Simulation summary

According to PBEsol+U, a (100)-oriented surface of TmNi2P2 (space group No. 139) (3.8 Å film) has a work function Φ of 3.83 eV.

According to DFT-r2SCAN, Ca2Pt4Ge3P (space group No. 115) has a small-sphere absorption in water over the 400–700 nm range of 28 μm²/μm³ and a small-sphere absorption in water over the 700–1350 nm range of 4.8 μm²/μm³.

According to DFT-HSE06, SiGeS4 (space group No. 82) (1 + 1 superlattice) has an E_form of -0.54 eV/atom.

According to rev-vdW-DF2, SnS (space group P21/m) has a median energy of optical excitations of 2.514 eV.

According to DFT-r2SCAN, CsAsP2O8 (space group No. 148) has a hull distance of 0.0 meV/atom, a cohesive energy of 4.81 eV/atom and a ρ of 3.78 g/cm³.

At the DFT-r2SCAN level, Sc2TiO5 (space group No. 36) (remark: signs depend on the cell's orientation) shows an electronic term of the EO tensor element r51 of -0.25 pm/V, an electronic term of the EO tensor element r33 of -0.52 pm/V, an electronic term of the EO tensor element r13 of -0.25 pm/V, an electronic term of the EO tensor element r42 of -0.03 pm/V and an electronic term of the EO tensor element r23 of -0.03 pm/V.

According to r2SCAN+U, β-CoB4O7 has a d ln M/d ln V of 0.01 and a K of 232 GPa.

According to DD-RSH-CAM, interstitial H in PtOF2 (space group Pca21) has a charge-state transition level (+1/0) referenced to the VBM of 2.61 eV and a charge-state transition level (+1/0) under the CBM of 1.00 eV.

At the DFT-r2SCAN level, BaCoOS (space group No. 63) shows a mh* along c of 2.5 m₀, a hole eff. mass (a direction) of 7.1 m₀ and a b-axis hole effective mass of 11 m₀.

At the GW (G0W0 from r2SCAN) level, Bi6SeO12 (space group No. 148) shows a calculated min. direct gap of 3.50 eV, a quasiparticle renormalization factor Z at the VBM of 0.76, a renormalisation factor Z at the conduction-band minimum of 0.79, a calculated Eg^SOC of 3.17 eV and a calculated direct band gap with SOC of 3.37 eV.

According to vdW-DF-C09, a (110)-oriented surface of BaScAgS2Se (space group No. 63) (3.8 Å film) has an E_vac − E_CBM of 3.14 eV.

According to DFT-r2SCAN, LiMgIr4Sn4 (space group No. 25) (+0.75% biaxial strain in the (001) plane) (remark: doubtful) has a ΔE vs. the undeformed cell of 1.016 meV/atom.